{"formula": "Fm-3m KF(100) on I4/mmm Sr2TiO4(001)", "xc": "r²SCAN+rVV10 with HSE06 band edges", "valence band offset Ev(KF) − Ev(Sr2TiO4) [eV]": -4.01, "conduction band offset Ec(KF) − Ec(Sr2TiO4) [eV]": 0.855}
{"formula": "β-Ga2O3", "case": "Fe_Ga-Li_i", "xc": "DFT-r2SCAN", "binding energy Eb (positive = bound) for Fe_Ga⁺ + Li_i⁺ ⇌ (Fe_Ga-Li_i)²⁺ [eV]": -0.38, "binding energy Eb (positive = bound) for Fe_Ga⁰ + Li_i⁺ ⇌ (Fe_Ga-Li_i)⁺ [eV]": 0.03, "binding energy Eb (positive = bound) for Fe_Ga⁻ + Li_i⁺ ⇌ (Fe_Ga-Li_i)⁰ [eV]": 0.69}
{"formula": "MoCoGa", "sg": "F-43m", "xc": "DFT-r2SCAN", "G [GPa]": 98.0, "elastic modulus [GPa]": 253, "lateral contraction ratio ν": 0.29, "density ρ [g cm⁻³]": 8.58, "hydrostatic bulk modulus [GPa]": 202, "universal elastic anisotropy index": 0.00}
{"formula": "Pt5Ge2", "sg": "C2/c", "xc": "DFT-r2SCAN", "optical reflectivity R at 450 nm [%]": 52, "optical reflectivity R at 550 nm [%]": 57, "optical reflectivity R at 633 nm [%]": 59, "optical reflectivity R at 650 nm [%]": 59}
{"formula": "K2CaPuO6", "sg": "Fm-3m", "xc": "DFT-r2SCAN", "formation energy relative to the convex hull [meV atom⁻¹]": 45, "energy of cohesion [eV per atom]": 4.76, "density ρ [g cm⁻³]": 4.90, "formation energy per atom including spin-orbit coupling [eV per atom]": -2.432}
{"formula": "Li3Sc3USe8", "sg": "R-3m", "xc": "DFT-r2SCAN", "n(Sc 3d) per atom summed over filled states": 1.6, "n(U 6d) per atom summed over filled states": 2.5, "n(U 5f) per atom summed over filled states": 2.9, "centroid of the occupied U 5f PDOS (E_VBM = 0) [eV]": -1.05, "n(Se 4p) per atom summed over filled states": 4.8, "centroid of the occupied Se 4p PDOS (E_VBM = 0) [eV]": -3.08}
{"formula": "PbAl2Ge2O8", "sg": "P21/c", "xc": "r²SCAN+rVV10", "G [GPa]": 25, "elastic modulus [GPa]": 64}
{"formula": "Ca3VN3(010)", "sg": "Cmcm", "xc": "DFT-r2SCAN", "specific surface energy [J m-2]": 0.79}
{"formula": "FeNiSi4", "sg": "I41/amd", "xc": "DFT-r2SCAN", "computed band gap [eV]": 0.00}
{"formula": "MnTaVO6", "sg": "P-31c", "xc": "DFT-HSE06", "high-frequency relative permittivity": 6.36, "index of refraction (n)": 2.52, "optical birefringence": 0.349, "reflectance R (hν < Eg)": 0.187, "electronic polarisability [Å³ per formula unit]": 15.3}
{"formula": "Li8PtO6", "sg": "R-3", "case": "n-type conduction", "xc": "HSE06+SOC", "max. power factor/τ (T = 300 K) [×10¹⁰ W/(m K² s)]": 18, "max. power factor/τ (T = 600 K) [×10¹⁰ W/(m K² s)]": 28, "max. power factor/τ (T = 900 K) [×10¹⁰ W/(m K² s)]": 28}
{"formula": "Sr3ZrV2O9", "sg": "C2", "xc": "r²SCAN+U", "K/μ": 1.67, "longitudinal elastic wave velocity (vl) [km/s]": 7.41, "transverse acoustic velocity [km/s]": 4.28, "average speed of sound [km/s]": 4.75, "θD [K]": 611, "minimum lattice thermal conductivity [W m⁻¹ K⁻¹]": 1.7}